Task: estimate the DFT-r2SCAN result for Sr3GeN3 (No. 148).
Answer: electronic contribution to the dielectric constant 6.97, vibrational part of the static dielectric constant 8.84, refractive index n 2.64, optical birefringence 0.627, reflectance in the transparent region below the gap 0.203 and electronic polarisability 21.0 Å³ per formula unit

Task: estimate the r²SCAN+rVV10 with HSE06 band edges result for MgGa2Se2S2 (No. 166).
Answer: p-type limit of EF − EV 0.65 eV and n-type pinning energy below the conduction band minimum -0.16 eV